At the HSE06 level, Ta4Pd3Au (Pm, No. 6) shows a unit-cell volume of 133.9 Å³ and a number of atoms in the cell of 8.
According to r2SCAN+D4, HgCd3STe3 (R3m, No. 160) has a unit-cell volume (hexagonal axes, 24 atoms) of 774.7 Å³.
According to r2SCAN, ThFe3Al2 (Cmmm, No. 65) has a unit-cell volume of 198.8 Å³ and a number of formula units Z of 2.
At the PBEsol+D3(BJ) level, K2Li4PSb (Pmm2, No. 25) shows a unit-cell volume (8 atoms) of 178.1 Å³ and a volume per atom of 22.27 Å³.
At the r2SCAN level, In2N (P4/nmm, No. 129) shows a unit-cell volume (6 atoms) of 117.6 Å³ and a volume per atom of 19.60 Å³.
At the r2SCAN level, Sn2GeSiO8 (P2, No. 3) shows a unit-cell volume of 120.3 Å³, a number of atoms in the cell of 12 and a volume per atom of 10.02 Å³.
At the GFN1-xTB (tight binding) level, rock-salt AgCl (Fm-3m) shows a unit-cell volume of 173.7 Å³ and a number of atoms in the cell of 8.
At the RPBE level, RhCo4Ag (P-6) shows a unit-cell volume (Z = 1) of 79.17 Å³.
According to CHGNet 0.3.0 (machine-learned potential), CoCu (P-6m2, No. 187) has a unit-cell volume of 22.79 Å³ and a number of atoms in the cell of 2.
At the r2SCAN+rVV10 level, Mg3BiAs2P (P63mc, No. 186) shows a unit-cell volume of 334.7 Å³, a number of atoms in the cell of 14 and a volume per atom of 23.91 Å³.
At the r2SCAN level, NaLi3N (Fd-3m, No. 227) shows a unit-cell volume of 1260 Å³, a number of atoms in the cell of 80 and a volume per atom of 15.75 Å³.
At the PBEsol level, MnOF2 (P21/c, No. 14) shows a unit-cell volume (Z = 4) of 197.2 Å³ and a volume per atom of 12.32 Å³.
According to r2SCAN, CsK3Au2P2 (Pm, No. 6) has a unit-cell volume of 240.8 Å³, a number of atoms in the cell of 8 and a volume per atom of 30.10 Å³.
At the GFN1-xTB (tight binding) level, SnSi5C6 (P3m1, No. 156) shows a unit-cell volume of 139.2 Å³ and a number of atoms in the cell of 12.
According to r2SCAN, hexagonal YSi2 has a unit-cell volume of 57.37 Å³ and a number of atoms in the cell of 3.
According to PET-OMat-S (machine-learned potential), ScMn3Ni6Cu6 (R3, No. 146) has a unit-cell volume (hexagonal axes) of 599.8 Å³, a number of atoms in the cell of 48 and a volume per atom of 12.50 Å³.
At the MACE-MPA-0 (machine-learned potential) level, zinc blende GdO (remark: not the ground state) shows a unit-cell volume of 154.5 Å³ and a number of formula units Z of 4.
At the r2SCAN level, Ti3Pt2NiGe3 (Imm2, No. 44) shows a unit-cell volume of 299.7 Å³ and a number of formula units Z of 2.
At the r2SCAN level, CaNiAs (P63/mmc) shows a unit-cell volume of 115.8 Å³ and a number of atoms in the cell of 6.
At the r2SCAN level, CsKGeCl6 (F-43m, No. 216) shows a unit-cell volume of 1027 Å³ and a number of atoms in the cell of 36.
According to r2SCAN, Pb2ZrHfO6 (R3m, No. 160) has a unit-cell volume (hexagonal axes, 30 atoms) of 434.5 Å³.
At the PBE level, VSnSb (Fddd, No. 70) shows a unit-cell volume (48 atoms) of 973.9 Å³.
At the MACE-MPA-0+D3(BJ) (machine-learned potential) level, Be2GeSiAs4 (I-4, No. 82) shows a unit-cell volume of 305.9 Å³, a number of atoms in the cell of 16 and a volume per atom of 19.12 Å³.
According to GFN1-xTB (tight binding), wurtzite GaAs (P63mc) has a unit-cell volume of 96.27 Å³ and a number of atoms in the cell of 4.